With PBEsol, we obtain for TaNbW5Mo (space group R3m) a unit cell volume (hexagonal axes, 24 atoms) of 385.4 Å³. With r2SCAN, we obtain for fcc Pd a unit cell volume (4 atoms) of 60.26 Å³ and a volume per atom of 15.06 Å³. Calculations on ZrGe2SiS8 (space group C2/m) with LDA yield a unit cell volume of 443.7 Å³ and a number of atoms in the cell of 24. With GFN1-xTB (tight binding), we obtain for Zr2S3Se (space group P3m1) (remark: doubtful: it relaxed to a cell whose proportions differ from the given one's by over 8%) a unit cell volume of 130.5 Å³ and a number of formula units Z of 1. With HSE06, we obtain for Ag2Zn3 (space group P-3m1) a unit cell volume (5 atoms) of 89.41 Å³. With PBEsol, we obtain for AuCuCd2Si2 (space group F222) a unit cell volume of 410.0 Å³ and a number of formula units Z of 4. Calculations on Cd4ZnTe5 (space group P1) with Stillinger-Weber (force field) yield a unit cell volume of 327.8 Å³, a number of atoms in the cell of 10 and a volume per atom of 32.78 Å³. With r2SCAN+rVV10, we obtain for VO(AsO4) (space group P2_1/c) a unit cell volume (Z = 8) of 728.0 Å³. With MACE-MPA-0 (machine-learned potential), we obtain for Mn3B (space group I-42m) a unit cell volume (32 atoms) of 300.8 Å³. With r2SCAN+rVV10, we obtain for ThOs2P2 (space group P4/nmm) a unit cell volume of 166.1 Å³ and a number of formula units Z of 2. Calculations on PbCdS2 (space group R-3m) with PBEsol yield a unit cell volume (hexagonal axes, 12 atoms) of 270.8 Å³. With r2SCAN+rVV10, we obtain for YZrAsS5 (space group P2_1/c) a unit cell volume (32 atoms) of 676.8 Å³ and a volume per atom of 21.15 Å³.